Computed values

Ca₂TeBr₂ (#12) was studied in r2SCAN+rVV10, where its unit cell volume (Z = 2) equals 323.1 Å³.
CuAl2-type Mn₂B was studied in revTPSS, where its unit cell volume (12 atoms) equals 104.8 Å³ and its volume per atom equals 8.730 Å³.
NiCu (#221) was studied in DFT-LDA, where its unit cell volume equals 20.86 Å³ and its number of formula units Z equals 1.
Within r2SCAN+D3(BJ)-ATM, CdSiS₃ (#148) is found to have a unit cell volume (hexagonal axes, 30 atoms) of 563.8 Å³.